Calculated properties

Compound & Space group & Method & Result \\
\hline
Cl6Fr2NaV & Fm-3m & r2SCAN+U+rVV10 & max. NQR freq. (V) 1.97 MHz; electric field gradient (EFG) V_zz at chlorine nuclei 9.97 ×10²¹ V/m²; electric field gradient asymmetry η at the chlorine nucleus 0.20; unsigned quadrupole coupling constant (QCC) of Cl 19.7 MHz; max. NQR freq. (Cl) 9.92 MHz \\
Cl6Fr2GaNa & Fm-3m & r2SCAN+rVV10 & max. NQR freq. (Cl) 13.8 MHz \\
AcLiMgPt2 & I-4m2 & r2SCAN meta-GGA & max. NQR freq. (Mg) 0.325 MHz \\
AuBa2IrZn6 & Fm-3m & r2SCAN meta-GGA & max. NQR freq. (Zn) 12.7 MHz \\
AcInLiPt2 & I-4m2 & r2SCAN meta-GGA & max. NQR freq. (In) 10.8 MHz \\